Q: What does r²SCAN+rVV10 give for La8As3TeSe4 (R-3m)?
A: The compression modulus is 71 GPa.

Task: estimate the PET-MAD-S 1.6 (machine-learned potential) result for LiAlI4 (I-4).
Answer: frequency of the lowest Γ-point optical mode (negative values denote imaginary frequencies) 34.42 cm-1

Q: What does r²SCAN+rVV10 give for K3Sm2ErSe6 (C2/m)?
A: The atomic volume is 29.1 Å³/atom.

Task: estimate the r²SCAN+rVV10 result for Ca8As5H (I-4).
Answer: electron effective mass 2.40 m_0

Q: What does r²SCAN give for a neutral O monovacancy in pyrite-type IrO2?
A: The ΔM_tot per vacancy is -1.95 Bohr magnetons.

Q: What does r²SCAN give for Zn3Ga2Al3 (Immm)?
A: The reflectance at 450 nm is 89 %, the reflectance at 550 nm is 88 %, the reflectance at 633 nm is 84 % and the reflectance at 650 nm is 84 %.

Q: What does r²SCAN+U give for RbFe(SO4)2 (P-3)?
A: The one-dimensional r.m.s. amplitude of vibration of rubidium atoms at 0 K is 0.055 Å, the one-dimensional r.m.s. amplitude of vibration of iron atoms at 0 K is 0.042 Å, the one-dimensional r.m.s. amplitude of vibration of sulfur atoms at 0 K is 0.042 Å and the one-dimensional r.m.s. amplitude of vibration of oxygen atoms at 0 K is 0.063 Å.

Q: What does r²SCAN give for BaSrTi2N4 (P4mm)?
A: The compression modulus is 118 GPa.

Q: What does r²SCAN+rVV10 give for C22H19NOSe (P1)?
A: The elastic constant C11 is 19.6 GPa, the elastic constant C12 is 8.1 GPa, the elastic constant C13 is 8.1 GPa, the elastic constant C22 is 21.4 GPa, the elastic constant C23 is 8.4 GPa and the elastic constant C33 is 14.5 GPa.

Q: What does r²SCAN+rVV10 shifted to the HSE06 gap give for C6H20N2O9Pt (P-1)?
A: The threshold energy for direct absorption of 1 per micrometer is 4.68 eV, the computed absorption onset energy minus bandgap is 0.01 eV, the threshold energy for direct absorption of 10 per micrometer is 5.73 eV, the coefficient of direct absorption for 589 nm light is 0.00 per μm and the ideal solar cell efficiency η (thickness L = 0.5 μm, direct absorption) is 0.0 %.

Q: What does r²SCAN with HSE06 band edges give for a Cl substitutional on O in Ba4Hf3O10 (I4/mmm) (Wyckoff site 4e at 0, 0, 0.21, growth conditions giving the lowest defect formation energy)?
A: The energy of formation for net charge +1 with the electron chemical potential at the VBM is -2.41 eV and the energy of formation for net charge 0 with the electron chemical potential at the VBM is 2.77 eV.

Q: What does r²SCAN give for U3Pt3Sb4 (I-43d)?
A: The electron effective mass is 5.30 m_0.

Task: estimate the r²SCAN result for RhPd4 (R-3m).
Answer: saturation magnetisation μ_0M_s 0.47 T and degree of spin polarisation at the Fermi energy -42 %

Task: estimate the r²SCAN result for BaSrCd2O2S2 (P3m1).
Answer: frequency of the lowest Γ-point optical mode (negative values denote imaginary frequencies) 50.03 cm-1, mean electronic dielectric constant ε∞ 4.508, n_avg (long-wavelength limit, mean over directions) 2.123 and birefringence (ne − no) -0.142

Q: What does PET-OMAD-S (machine-learned potential) give for Hf3Zr3As3PN2 (Cm)?
A: The atomic volume is 16.4 Å³/atom.

Q: What does r²SCAN+U give for Li4FeAlO6 (C2)?
A: The formation energy is -2.24 eV atom⁻¹.

Task: estimate the r²SCAN result for La3Mg3TlIn2 (P-62m).
Answer: (ρλ)_max (worst transport axis) 261 ×10⁻¹⁶ Ω m²

Q: What does r²SCAN give for Hf4ZrC5 (I4/m)?
A: The volume-normalized absorption cross section of a small nanosphere in water (400–700 nm) is 16 μm²/μm³ and the volume-normalized absorption cross section of a small nanosphere in water (700–1350 nm) is 6.8 μm²/μm³.

Task: estimate the r²SCAN result for Sr2Zn6Si3 (P-62m).
Answer: color coordinate L* 77, CIELAB a* (+ red, − green) 1, b* value -5 and metric chroma C*ab 5

Task: estimate the r²SCAN result for Fe4Co8AlSi3 (R-3m).
Answer: electronic DOS at the Fermi energy 0.15 per eV per atom

Q: What does r²SCAN give for Ge5Si11 (P1) (remark: signs depend on the cell's orientation)?
A: The second-order nonlinear coefficient d14 is 0.14 pm/V, the second-order nonlinear coefficient d31 is 0.07 pm/V, the second-order nonlinear coefficient d11 is -0.07 pm/V and the second-order nonlinear coefficient d32 is 0.05 pm/V.

Task: estimate the r²SCAN+rVV10 result for Y6Sb3PSe2 (C2/m).
Answer: formation energy -1.71 eV atom⁻¹

Q: What does r²SCAN give for Tl3HfF7 (R3m)?
A: The number of electrons in occupied 2p states per F atom is 5.6 and the occupied F 2p band center relative to the valence band maximum is -2.75 eV.

Q: What does r²SCAN+U give for Sr3CrV2O9 (P-3m1)?
A: The electronic DOS at the Fermi energy is 0.19 per eV per atom.

Task: estimate the r²SCAN result for La8RuCu2 (C2/m).
Answer: 5d-projected local density of states at the Fermi level per eV per lanthanum atom 0.96, 4f-projected local density of states at the Fermi level per eV per lanthanum atom 0.11, 4d-projected local density of states at the Fermi level per eV per ruthenium atom 0.41 and 3d-projected local density of states at the Fermi level per eV per copper atom 0.10

Task: estimate the r²SCAN result for La4PdAu3 (Pmm2).
Answer: atomic volume 27.2 Å³/atom

Q: What does r²SCAN+D3(BJ) give for CuS2C2O6H6 (P-1) (remark: doubtful)?
A: The electron effective mass is 4.40 m_0.

Q: What does HSE06 give for Ag2BaSrSb2 (P-4m2)?
A: The electron effective mass is 0.11 m_0.

Q: What does r²SCAN give for CeP2O7 (P212121)?
A: The number of electrons in occupied 5d states per Ce atom is 1.3, the occupied Ce 5d band center relative to the valence band maximum is -3.57 eV, the number of electrons in occupied 4f states per Ce atom is 0.8, the occupied Ce 4f band center relative to the valence band maximum is -1.63 eV, the number of electrons in occupied 3p states per P atom is 1.0 and the occupied P 3p band center relative to the valence band maximum is -4.84 eV.

Task: estimate the r²SCAN result for ZnAlON (Pca21) (at 600 K).
Answer: median vg (heat carriers, highest-κ direction) 2.7 km s⁻¹ and median phonon scattering time for heat-carrying modes in the direction of best heat conduction 3.8 ps

Q: What does r²SCAN give for Bi3AuO6 (P2/m) (remark: without LO-TO splitting)?
A: The highest-frequency Γ mode without LO–TO splitting is 602 cm-1.

Task: estimate the r²SCAN result for Zr2Fe3Al (R-3m).
Answer: average vacancy-set energy 2.74 eV